LiReN2 [R-3m]; r²SCAN+rVV10; unit cell volume (hexagonal axes) 218.9 Å³; number of formula units Z 6
rock-salt InP; DFT-LDA; unit cell volume 158.7 Å³; number of formula units Z 4
HfZr7 [P-6m2]; r2SCAN meta-GGA; unit cell volume 187.0 Å³; number of atoms in the cell 8; volume per atom 23.38 Å³
Zr3Sn [Pm-3m]; HSE06 hybrid DFT; unit cell volume (Z = 1) 88.71 Å³; volume per atom 22.18 Å³
KTlO2 [R3m]; r2SCAN meta-GGA; unit cell volume (hexagonal axes, Z = 3) 190.9 Å³
monoclinic ScOF [P21/c]; GGA-PBEsol; unit cell volume (12 atoms) 136.3 Å³
Sc2Te2Se [Cc]; OFR2; unit cell volume 551.8 Å³; number of atoms in the cell 20
YBi3Si6O18 [P3]; r²SCANh; unit cell volume 377.7 Å³; number of atoms in the cell 28
SrGaGeH [P3m1]; PET-MAD-S 1.6 (machine-learned potential); unit cell volume (4 atoms) 76.75 Å³; volume per atom 19.19 Å³
Pt2Si [I4/mmm]; GGA-PBE; unit cell volume 94.80 Å³; number of formula units Z 2
CaThF5 [P2_12_12_1]; r2SCAN meta-GGA; unit cell volume 424.8 Å³; number of formula units Z 4; volume per atom 15.17 Å³
HfSnO4 [Pnc2]; SevenNet-l3i5 (machine-learned potential); unit cell volume (12 atoms) 148.8 Å³; volume per atom 12.40 Å³
Na2Re3Se6 [C2/c]; r²SCAN+rVV10; unit cell volume (88 atoms) 1963 Å³; volume per atom 22.31 Å³
SeS [P1]; r²SCAN+D3(BJ) (remark: doubtful: it relaxed to a cell whose proportions differ from the given one's by over 8%); unit cell volume (6 atoms) 155.5 Å³; volume per atom 25.91 Å³
Nb2Si [P-3m1]; PET-OMat-S (machine-learned potential); unit cell volume 53.42 Å³; number of atoms in the cell 3
AgCrF4 [P2_1/c]; HSE06 hybrid DFT; unit cell volume (Z = 2) 164.6 Å³